Compound & Symmetry & Theory & Result \\
\hline
AlCr$_2$VZr$_2$ & Cmcm & DFT (r2SCAN) & volume of the conventional unit cell (Z = 4) 411.8 Å³ \\
BaSbO$_3$ & C2/m & DFT (r2SCAN) & volume of the conventional unit cell (20 atoms) 305.2 Å³; volume per atom 15.26 Å³ \\
YTlS$_2$ & R$\bar{3}$m & hybrid DFT (HSE06) & volume of the conventional unit cell (hexagonal axes, Z = 3) 315.1 Å³ \\
ZrAu2Al & Fm-3m & SCAN & volume of the conventional unit cell (16 atoms) 281.9 Å³; volume per atom 17.62 Å³ \\
NaLi2Sb & Fm-3m & r2SCAN+rVV10 & volume of the conventional unit cell 311.5 Å³; number of atoms in the cell 16 \\
InMgAsTe & Pca2$_1$ & r2SCAN+rVV10 & volume of the conventional unit cell (16 atoms) 489.0 Å³ \\
CoZnPt$_2$O$_4$ & P2/m & DFT (PBE) & volume of the conventional unit cell 89.44 Å³; number of atoms in the cell 8 \\
Cu$_2$NbTi & P2/m & PET-OMat-S (machine-learned potential) & volume of the conventional unit cell (8 atoms) 117.6 Å³ \\
Ta4CN3 & Pm & rVV10 & volume of the conventional unit cell 98.45 Å³; number of formula units Z 1 \\
Fe6SmAs3P & P-6m2 & DFT (PBE) & volume of the conventional unit cell (Z = 1) 146.1 Å³; volume per atom 13.28 Å³ \\
Ni$_6$PtFe & Fm$\bar{3}$m & PET-OMat-S (machine-learned potential) & volume of the conventional unit cell 371.7 Å³; number of atoms in the cell 32 \\
Al$_2$In$_2$As$_2$SbP & Pm & PET-MAD-S 1.6+D3(BJ) (machine-learned potential) & volume of the conventional unit cell (8 atoms) 208.1 Å³ \\
Tl2ZnZrS4 & C2/m & PET-MAD-S 1.6 (machine-learned potential) & volume of the conventional unit cell 373.5 Å³; number of atoms in the cell 16 \\
AlGaP$_2$ & R3m & RPBE & volume of the conventional unit cell (hexagonal axes) 259.1 Å³; number of atoms in the cell 12 \\
rhodium germanide & Pm$\bar{3}$m & PET-MAD-S 1.6 (machine-learned potential) & volume of the conventional unit cell 28.18 Å³; number of formula units Z 1 \\
α-lithium ferrite & - & r2SCAN+U & volume of the conventional unit cell 580.7 Å³; number of formula units Z 4; volume per atom 10.37 Å³ \\
K2CrReO6 & Fm-3m & hybrid DFT (HSE06) & volume of the conventional unit cell 462.8 Å³; number of atoms in the cell 40 \\
AlNiCo & P3m1 & MACE-MPA-0 (machine-learned potential) & volume of the conventional unit cell 35.76 Å³; number of formula units Z 1; volume per atom 11.92 Å³ \\
monoclinic cobalt monogermanide & - & DFT (PBE) & volume of the conventional unit cell 214.8 Å³; number of formula units Z 8 \\
Mo$_5$WBC$_3$ & Amm2 & DFT (r2SCAN) & volume of the conventional unit cell (Z = 2) 229.4 Å³ \\
MgScPtAg & F-43m & PET-OMAD-S (machine-learned potential) & volume of the conventional unit cell (16 atoms) 274.5 Å³ \\
GeSSe & I2$_1$2$_1$2$_1$ & DFT (r2SCAN) & volume of the conventional unit cell 315.0 Å³; number of formula units Z 4; volume per atom 26.25 Å³ \\
ZnMgGe$_2$As$_4$ & Pc & DFT (r2SCAN) & volume of the conventional unit cell (16 atoms) 378.2 Å³; volume per atom 23.64 Å³ \\
Bi$_2$AuTh$_4$As & P4/mmm & r2SCAN+rVV10 & volume of the conventional unit cell 220.2 Å³; number of atoms in the cell 8 \\
GaIn$_2$BAs$_4$ & I$\bar{4}$2m & MS1 & volume of the conventional unit cell 367.1 Å³; number of atoms in the cell 16 \\
ScTaP2 & P-3m1 & DFT (PBEsol) & volume of the conventional unit cell (8 atoms) 135.6 Å³ \\
Ce$_2$NaRb$_3$Te$_6$ & C2/m & r2SCAN+rVV10 & volume of the conventional unit cell (24 atoms) 920.4 Å³ \\
germanium monosulfide & R3m & PET-OMat-S (machine-learned potential) & volume of the conventional unit cell (hexagonal axes) 126.9 Å³; number of formula units Z 3 \\
Pb$_5$SnSiO$_8$ & Imm2 & DFT (PBEsol) & volume of the conventional unit cell (30 atoms) 582.2 Å³ \\
PbScBa$_6$O$_2$ & Fm$\bar{3}$m & MACE-MPA-0 (machine-learned potential) & volume of the conventional unit cell 1405 Å³; number of atoms in the cell 40 \\
Cd4ZnSTeSe3 & C2, No. 5 & Stillinger-Weber (force field) & volume of the conventional unit cell 1090 Å³; number of formula units Z 4 \\
Cu$_9$Ag & Cmmm & SevenNet-0 (machine-learned potential) & volume of the conventional unit cell 248.2 Å³; number of formula units Z 2 \\